Simulation summary

compound  symmetry  system  theory  result
orthorhombic CaYO(BO3)  No. 62  temp. 300 K  DFT (r2SCAN)  lattice thermal conductivity (a) 3.8 W/(m K); lattice thermal conductivity (b) 7.4 W/(m K); lattice thermal conductivity (c) 4.3 W/(m K)
trigonal CoIrAsO6  No. 163  temp. 600 K  r2SCAN+U  lattice thermal conductivity 4.6 W/(m K); isotopically pure lattice thermal conductivity 4.7 W/(m K); lattice thermal conductivity in 100 nm grains 3.5 W/(m K); lattice thermal diffusivity 1.3 mm²/s; isochoric heat capacity 3.64 MJ/(m³ K); heat capacity weighted anharmonic linewidth percent of frequency 3.3
monoclinic Cs2Ag2ThSe4  No. 12  temp. 300 K  r2SCAN+rVV10  lattice thermal conductivity 1.1 W/(m K); isotopically pure lattice thermal conductivity 1.1 W/(m K); lattice thermal conductivity in 100 nm grains 0.84 W/(m K); lattice thermal diffusivity 0.80 mm²/s; isochoric heat capacity 1.33 MJ/(m³ K); heat capacity weighted anharmonic linewidth percent of frequency 4.5
Pb8Zn(BO3)6  R-3  at 300 K  DFT (r2SCAN)  lattice thermal conductivity (a) 0.76 W/(m K); lattice thermal conductivity (b) 0.76 W/(m K); lattice thermal conductivity (c) 0.63 W/(m K)
RbCr5S8  C2/m  at 300 K  DFT (r2SCAN)  lattice thermal conductivity 5.9 W/(m K); isotopically pure lattice thermal conductivity 6.0 W/(m K); lattice thermal conductivity in 100 nm grains 4.3 W/(m K); lattice thermal diffusivity 3.0 mm²/s; isochoric heat capacity 1.94 MJ/(m³ K); heat capacity weighted anharmonic linewidth percent of frequency 1.0
Li2AgSbS4  I-4  at 300 K  DFT (r2SCAN)  lattice thermal conductivity 1.5 W/(m K); isotopically pure lattice thermal conductivity 1.5 W/(m K); lattice thermal conductivity in 100 nm grains 0.91 W/(m K); lattice thermal diffusivity 0.93 mm²/s; isochoric heat capacity 1.63 MJ/(m³ K); heat capacity weighted anharmonic linewidth percent of frequency 4.0
tetragonal ScGeNbO6  No. 102  temp. 300 K  DFT (r2SCAN)  lattice thermal conductivity 9.3 W/(m K); isotopically pure lattice thermal conductivity 9.3 W/(m K); lattice thermal conductivity in 100 nm grains 6.5 W/(m K); lattice thermal diffusivity 3.3 mm²/s; isochoric heat capacity 2.78 MJ/(m³ K); heat capacity weighted anharmonic linewidth percent of frequency 2.3
monoclinic hafnium trisulfide (HfS3)  No. 11  temp. 600 K  r2SCAN+rVV10  lattice thermal conductivity (a) 5.1 W/(m K); lattice thermal conductivity (b) 11 W/(m K); lattice thermal conductivity (c) 0.85 W/(m K)
monoclinic TlV3O8  No. 11  temp. 300 K  DFT (r2SCAN)  lattice thermal conductivity 1.2 W/(m K); isotopically pure lattice thermal conductivity 1.2 W/(m K); lattice thermal conductivity in 100 nm grains 1.1 W/(m K); lattice thermal diffusivity 0.53 mm²/s; isochoric heat capacity 2.23 MJ/(m³ K); heat capacity weighted anharmonic linewidth percent of frequency 3.8
ZnAs2O4  P42/mbc  at 300 K  DFT (r2SCAN)  lattice thermal conductivity 3.0 W/(m K); isotopically pure lattice thermal conductivity 3.0 W/(m K); lattice thermal conductivity in 100 nm grains 2.3 W/(m K); lattice thermal diffusivity 1.3 mm²/s; isochoric heat capacity 2.28 MJ/(m³ K); heat capacity weighted anharmonic linewidth percent of frequency 3.3
HgGa4As4Se  R3m  at 600 K  r2SCAN+rVV10  lattice thermal conductivity 1.8 W/(m K); isotopically pure lattice thermal conductivity 1.8 W/(m K); lattice thermal conductivity in 100 nm grains 1.6 W/(m K); lattice thermal diffusivity 1.0 mm²/s; isochoric heat capacity 1.73 MJ/(m³ K); heat capacity weighted anharmonic linewidth percent of frequency 7.4
orthorhombic LiCaBi  No. 62  temp. 300 K  r2SCAN+rVV10  lattice thermal conductivity (a) 3.7 W/(m K); lattice thermal conductivity (b) 3.6 W/(m K); lattice thermal conductivity (c) 2.7 W/(m K)
hexagonal Er3BeCrS7  No. 173  temp. 300 K  DFT (r2SCAN)  lattice thermal conductivity 1.7 W/(m K); isotopically pure lattice thermal conductivity 1.7 W/(m K); lattice thermal conductivity in 100 nm grains 1.3 W/(m K); lattice thermal diffusivity 0.91 mm²/s; isochoric heat capacity 1.88 MJ/(m³ K); heat capacity weighted anharmonic linewidth percent of frequency 1.8
trigonal SrMn2Sb2  No. 164  temp. 300 K  r2SCAN+rVV10  lattice thermal conductivity 6.6 W/(m K); isotopically pure lattice thermal conductivity 6.6 W/(m K); lattice thermal conductivity in 100 nm grains 4.3 W/(m K); lattice thermal diffusivity 4.6 mm²/s; isochoric heat capacity 1.44 MJ/(m³ K); heat capacity weighted anharmonic linewidth percent of frequency 0.92
monoclinic Ca5MnSe6  No. 12  temp. 300 K  r2SCAN+rVV10  lattice thermal conductivity 4.4 W/(m K); isotopically pure lattice thermal conductivity 4.4 W/(m K); lattice thermal conductivity in 100 nm grains 2.9 W/(m K); lattice thermal diffusivity 2.7 mm²/s; isochoric heat capacity 1.59 MJ/(m³ K); heat capacity weighted anharmonic linewidth percent of frequency 2.0
orthorhombic TaO2I  No. 63  temp. 600 K  r2SCAN+rVV10  lattice thermal conductivity (a) 9.6 W/(m K); lattice thermal conductivity (b) 0.74 W/(m K); lattice thermal conductivity (c) 7.3 W/(m K)
monoclinic scandia  -  temp. 600 K  DFT (r2SCAN)  lattice thermal conductivity 3.5 W/(m K); isotopically pure lattice thermal conductivity 3.5 W/(m K); lattice thermal conductivity in 100 nm grains 3.1 W/(m K); lattice thermal diffusivity 1.0 mm²/s; isochoric heat capacity 3.47 MJ/(m³ K); heat capacity weighted anharmonic linewidth percent of frequency 6.3
AlSiP  P3m1  at 600 K  DFT (r2SCAN)  lattice thermal conductivity (a) 41 W/(m K); lattice thermal conductivity (b) 41 W/(m K); lattice thermal conductivity (c) 35 W/(m K)
monoclinic BaSrCuO3  No. 12  temp. 600 K  DFT (r2SCAN)  lattice thermal conductivity 2.8 W/(m K); isotopically pure lattice thermal conductivity 2.8 W/(m K); lattice thermal conductivity in 100 nm grains 2.1 W/(m K); lattice thermal diffusivity 1.1 mm²/s; isochoric heat capacity 2.54 MJ/(m³ K); heat capacity weighted anharmonic linewidth percent of frequency 6.1
orthorhombic MnV2O5  No. 63  temp. 600 K  r2SCAN+U  lattice thermal conductivity (a) 4.9 W/(m K); lattice thermal conductivity (b) 4.8 W/(m K); lattice thermal conductivity (c) 4.9 W/(m K)
orthorhombic Cs2P2S6  No. 71  temp. 300 K  r2SCAN+rVV10  lattice thermal conductivity 0.78 W/(m K); isotopically pure lattice thermal conductivity 0.79 W/(m K); lattice thermal conductivity in 100 nm grains 0.66 W/(m K); lattice thermal diffusivity 0.64 mm²/s; isochoric heat capacity 1.22 MJ/(m³ K); heat capacity weighted anharmonic linewidth percent of frequency 4.3
tetragonal BaGe2As2  No. 105  temp. 300 K  r2SCAN+rVV10  lattice thermal conductivity 1.7 W/(m K); isotopically pure lattice thermal conductivity 1.7 W/(m K); lattice thermal conductivity in 100 nm grains 1.0 W/(m K); lattice thermal diffusivity 1.1 mm²/s; isochoric heat capacity 1.49 MJ/(m³ K); heat capacity weighted anharmonic linewidth percent of frequency 1.4
hexagonal CsSmO2  No. 194  temp. 300 K  DFT (r2SCAN)  lattice thermal conductivity (a) 7.0 W/(m K); lattice thermal conductivity (b) 7.0 W/(m K); lattice thermal conductivity (c) 4.1 W/(m K)
rhombohedral Bi3InTe6  No. 160  temp. 300 K  r2SCAN+rVV10  lattice thermal conductivity (a) 0.96 W/(m K); lattice thermal conductivity (b) 0.96 W/(m K)